Simulation summary

When Ra2MnB6O12 in R-3, rhombohedral is calculated with r²SCAN+U, the mean spins with what they induce (Mn) is 5 μB.
We ran r2SCAN meta-GGA on LuCuSn in P63mc, hexagonal and found that its absorption of a small sphere in water (400 to 700 nm) is 12 μm²/μm³ and its absorption of a small sphere in water (700 to 1350 nm) is 2.6 μm²/μm³.